Computed values

D022 TiAl3 (space group No. 139) by PBEsol → unit cell volume (8 atoms) 124.6 Å³, volume per atom 15.57 Å³
Sr2Pt4CuP3 (space group No. 115) by r2SCAN → unit cell volume 179.3 Å³, number of atoms in the cell 10, volume per atom 17.93 Å³
La2NiSiO6 (space group No. 123) by SevenNet-0 (machine-learned potential) → unit cell volume (Z = 1) 113.1 Å³
YMnAl (space group No. 129) by PET-OMat-S (machine-learned potential) → unit cell volume (Z = 2) 122.7 Å³, volume per atom 20.45 Å³
ordered In0.6Ga0.4P0.4Sb0.6 (space group No. 160) by PBEsol → unit cell volume (hexagonal axes) 855.1 Å³, number of atoms in the cell 30
LiAgC2 (space group No. 187) by MACE-MPA-0 (machine-learned potential) → unit cell volume (4 atoms) 71.49 Å³
ThC8 (space group No. 47) by r²SCAN+rVV10 → unit cell volume 176.0 Å³, number of atoms in the cell 18
LiPO3 (space group No. 160) by rev-vdW-DF2 → unit cell volume (hexagonal axes) 233.9 Å³, number of atoms in the cell 15
Ti2VMoS8 (space group No. 25) by rev-vdW-DF2 → unit cell volume (Z = 1) 217.4 Å³
Rb2GeO2S (space group No. 2) by r2SCAN → unit cell volume 282.5 Å³, number of atoms in the cell 12
NdPdSn (space group Pnma) by r2SCAN → unit cell volume 282.1 Å³, number of atoms in the cell 12
Ba4PdCuZn2 (space group No. 187) by rVV10 → unit cell volume (Z = 1) 298.2 Å³, volume per atom 37.28 Å³
Ca2BeN2 (space group No. 12) by r2SCAN → unit cell volume 288.8 Å³, number of atoms in the cell 20
CoPt3Ni2 (space group No. 123) by PET-OMat-S (machine-learned potential) → unit cell volume 80.19 Å³, number of formula units Z 1
antiperovskite Sr3PbO (space group No. 221) by LDA → unit cell volume 128.9 Å³, number of formula units Z 1, volume per atom 25.79 Å³
Cs2Ni2Si2O7 (space group P-31m) by PBE+U → unit cell volume (Z = 1) 169.3 Å³
Zr2SSe3 (space group P3m1) by GFN1-xTB (tight binding) (remark: doubtful: it relaxed to a cell whose proportions differ from the given one's by over 8%) → unit cell volume 138.7 Å³, number of formula units Z 1, volume per atom 23.12 Å³
ZrCuAl2 (space group P4/mmm) by SCAN+rVV10 → unit cell volume 64.00 Å³, number of atoms in the cell 4, volume per atom 16.00 Å³
Sc3NbN4 (space group P3m1) by r2SCAN → unit cell volume (24 atoms) 266.9 Å³, volume per atom 11.12 Å³
CuGaO2 (space group No. 160) by PBE → unit cell volume (hexagonal axes) 150.6 Å³, number of atoms in the cell 12, volume per atom 12.55 Å³
ZrSi (space group Cmmm) by r2SCAN → unit cell volume 1510 Å³, number of atoms in the cell 84
InTlF6 (space group No. 148) by PBEsol → unit cell volume (hexagonal axes, 24 atoms) 367.0 Å³
KLi2LaBi2 (space group No. 164) by r2SCAN → unit cell volume 184.5 Å³, number of atoms in the cell 6
cubic ZrC by PBEsol → unit cell volume 101.5 Å³, number of atoms in the cell 8